Calculated properties

We ran r²SCAN+D4 on C6H2B2Cl2Se4 (P-1) (at 2 GPa) and found that its mean electron effective mass is 1.06 electron masses.
We ran r²SCAN+D3(BJ) on a substitutional tungsten impurity at the silver site (WAg) in chalcopyrite silver aluminium telluride (sublattice concentration 1/8) (remark: doubtful: a missing or small moment may come from starting with too little spin, or none) and found that its net spin moment of the cell is 1 μB and its largest spin moment on one atom is 0.503 μB.
When the 193Ir Mössbauer resonance in tetragonal AuAgIrLa$_2$ (P4/nmm) is calculated with DFT-r2SCAN, the isomer shift against Ir metal (Ir) is 3.51 mm/s.
When holes in Ca2BN2H (Pnma) is calculated with r²SCAN + SOC, the Seebeck coefficient at 900 K (doping 1e+18 per cm³) is 750 μV/K, the Seebeck coefficient at 900 K (doping 1e+19 per cm³) is 552 μV/K, the Seebeck coefficient at 900 K (doping 1e+20 per cm³) is 356 μV/K and the Seebeck coefficient at 900 K (doping 1e+21 per cm³) is 176 μV/K.
We ran DFT-r2SCAN on orthorhombic GeTaN$_3$ (Pnma) and found that its volume is 12 Å³ per atom.
We ran TM on orthorhombic FeTiO$_3$ (Amm2) and found that its net magnetic moment is 0.8 μB per atom.
We ran BEEF-vdW on tetragonal Mg$_4$BaGeSi$_2$ (P4/mmm) and found that its volume is 23 Å³ per atom.
In experiments on ZnSe (phase not stated), the band gap is 2.8 eV (77 K). When 4H-zinc(II) selenide is calculated with DFT-r2SCAN, the calculated band gap is 1.9 eV.
We ran r²SCAN+rVV10 on cubic TiW(100) [bcc (100)]/trirutile MgTa$_2$O$_6$(100) (remark: this method failed a lab check: work of separation) and found that its work of separation is 2.09 J/m².
When hexagonal SnAuLa$_3$S$_7$ (P6$_3$) is calculated with DFT-r2SCAN, the distance to the next valence band is 0.00 eV.
When hexagonal Bi$_2$PtSc$_6$ (P$\bar{6}$2m) is calculated with DFT-r2SCAN (remark: metallic, and in good metals electrons carry most of the heat), the bulk over shear modulus is 1.91, the longitudinal sound speed is 4.30 km/s, the transverse sound speed is 2.39 km/s, the mean sound speed is 2.66 km/s, the Debye temperature is 276 K and the minimum lattice thermal conductivity is 0.62 W/(m K).
When orthorhombic Ga$_3$AgSr$_4$ (Pmm2) is calculated with DFT-r2SCAN, the bulk modulus is 31 GPa.